Computed values

compound, space group, case, theory, remark, result
In0.5625Ga0.4375As/InP0.8125Sb0.1875 on InP(001), -, -, HSE06 with spin–orbit coupling, -, ΔEc (InP0.8125Sb0.1875 relative to In0.5625Ga0.4375As) 0.255 eV; ΔEv (In0.5625Ga0.4375As relative to InP0.8125Sb0.1875) -0.043 eV; calculated band gap of In0.5625Ga0.4375As 0.601 eV; calculated band gap of InP0.8125Sb0.1875 0.813 eV
InAsF6, "R-3, No. 148", -, r²SCAN, -, vibrational free energy at 50 K 54 meV/atom; vibrational free energy at 100 K 48 meV/atom; vibrational free energy at 200 K 29 meV/atom; vibrational free energy at 298 K 2 meV/atom; vibrational free energy at 600 K -120 meV/atom; vibrational free energy at 1000 K -337 meV/atom
Y2Co2Si2C, C2/m, -, r²SCAN, -, 4d-projected local density of states at the Fermi level per eV per yttrium atom 0.58; 3d-projected local density of states at the Fermi level per eV per cobalt atom 0.72; 3p-projected local density of states at the Fermi level per eV per silicon atom 0.24; 2p-projected local density of states at the Fermi level per eV per carbon atom 0.24
ZnMnF5, "C2/c, No. 15", -, HSE, -, optical permittivity ε_opt 2.40; optical refractive index 1.55; birefringence 0.116; below-gap reflectance 0.046; electronic polarizability αe 6.71 Å³ per formula unit
Si3Sn, "C2/m, No. 12", -, GGA-PBEsol, -, D_calc 3.633 g/cm³; average nearest-neighbor distance 2.411 Å; a-axis length 14.91 Å; length of lattice vector b 4.021 Å; lattice parameter c 6.942 Å; interaxial angle β in the conventional cell 117.0 deg
V5Al4, "I4/mmm, No. 139", -, r²SCAN, -, enthalpy of formation -0.21 eV/atom
SnSi4C5, "I-4, No. 82", -, GGA-PBEsol, -, enthalpy of formation -0.04 eV/atom
PbAlIO6, "P312, No. 149", -, r²SCAN, -, ab-plane effective electron mass 0.62 m_e; electron effective mass me* along the c direction 0.65 m_e
CdZn3Se4, Amm2, holes, HSE06 with spin–orbit coupling, -, "Seebeck coefficient (1e+18 cm⁻³ doping, 300 K) 460 μV K⁻¹; Seebeck coefficient (1e+19 cm⁻³ doping, 300 K) 272 μV K⁻¹; Seebeck coefficient (1e+20 cm⁻³ doping, 300 K) 129 μV K⁻¹; Seebeck coefficient (1e+21 cm⁻³ doping, 300 K) 44 μV K⁻¹"
SnGeSSe, "P21/m, No. 11", "free-standing 2D crystal, 2 layers", HSE06@PBE, -, calculated VBM–CBM gap 1.31 eV
C12H8Br2CuN4Se2, P-1, -, r²SCAN+rVV10, -, net magnetization 0.00 μ_B/atom
La2Y3Se4, "Immm, No. 71", -, r²SCAN+rVV10, -, calculated VBM–CBM gap 0.00 eV
Ca2VO3, P-3m1, -, HSE, -, V/N 12.2 Å^3/atom
SrY2Ag3, "P4/mmm, No. 123", -, r²SCAN, -, ratio of absorption cross-section to particle volume for a small sphere suspended in water at wavelengths of 400 to 700 nm 33 μm²/μm³; ratio of absorption cross-section to particle volume for a small sphere suspended in water at wavelengths of 700 to 1350 nm 8.0 μm²/μm³
Sr3Ga3Ge2NbO14, "P321, No. 150", -, r²SCAN, -, 11 component of the elastic stiffness tensor in Voigt notation 149 GPa; 12 component of the elastic stiffness tensor in Voigt notation 67.1 GPa; 13 component of the elastic stiffness tensor in Voigt notation 72.7 GPa; 33 component of the elastic stiffness tensor in Voigt notation 195 GPa; 44 component of the elastic stiffness tensor in Voigt notation 51.2 GPa; 14 component of the elastic stiffness tensor in Voigt notation -6.0 GPa
NiIr2O6, "P42/mnm, No. 136", -, HSE, -, calculated minimum direct band gap 0.75 eV
Mg4RhPt2, R-3m, -, r²SCAN, -, electronic density of states at the Fermi level N(EF) 0.28 per eV per atom
Sn2P2S6, R-3, -, r²SCAN+rVV10, -, enthalpy of formation -0.36 eV/atom
NaPuVCl6, "P-31c, No. 163", -, r²SCAN+U+rVV10, -, saturation magnetic polarisation Js 0.15 T
Mo2RuB2, "Pnnm, No. 58", -, r²SCAN, -, 44 component of the elastic stiffness tensor in Voigt notation 207 GPa; 55 component of the elastic stiffness tensor in Voigt notation 210 GPa; 66 component of the elastic stiffness tensor in Voigt notation 126 GPa
SnVS3, Pnma, -, r²SCAN+rVV10, -, first-neighbor distance r(V–S) 2.28 Å; first-neighbor distance r(Sn–S) 2.55 Å
GdCrPoO6, "P-31c, No. 163", -, r²SCAN, -, first-neighbor distance r(Cr–O) 1.95 Å; first-neighbor distance r(Po–O) 2.08 Å; first-neighbor distance r(Gd–O) 2.34 Å
CaLaYAg, "P4mm, No. 99", "(110) facet, 10.2 Å film", optB88-vdW, -, work function Φ 3.06 eV
La2Pd2Cu, "Immm, No. 71", "V_{La}⁰, 40-atom cell, from the pure elements", r²SCAN, -, energy of formation 1.70 eV
orthorhombic SrSn (010)/InSe (0001) [P-6m2], -, -, r²SCAN+rVV10, -, minimum interfacial distance 3.12 Å; interfacial dipole energy -2.23 eV
Ti11O14, P-1, -, r²SCAN+U shifted to the HSE06 gap, -, "calculated onset–gap separation (E_onset − E_gap) 0.16 eV; E_onset (direct absorption, α = 10/μm) 1.05 eV; α_dir(589 nm) 60 per μm; ideal solar cell efficiency for a 0.5 μm thick absorber with direct absorption only 24.9 %"
CuAu-ordered InGaP2, "P-4m2, No. 115", -, r²SCAN with spin–orbit coupling, -, valence-band spin splitting Δv 0.00 meV; CB spin splitting 0.00 meV
Ag2BiO3, "Pnn2, No. 34", -, DD-r²SCANH with spin-orbit coupling, -, DD-r²SCANH Eg(min. direct) − Eg(fundamental) 0.01 eV
GaN (0001)–AuCu3 interface, -, -, r²SCAN, -, interfacial energy per unit area (γ_int) 1.57 J/m²
LiYPdSn, "F-43m, No. 216", -, r²SCAN, -, hole eff. mass (directional harmonic avg.) 0.224 m_e
Mn2FeIn, "F-43m, No. 216", on the lattice of Mn2FeAl, MS-B86bl, -, net magnetization 1.74 μ_B/atom
Ba2Fe3RuGe4, "C2, No. 5", -, r²SCAN, the magnetic order is undecided, max. atomic moment 2.71 μB; saturation magnetic polarisation Js 0.00 T; absolute DOS spin polarization at EF 0.00 %; magnetic energy difference ΔE = E_other − EFM (lowest-energy other order) -43 meV per magnetic atom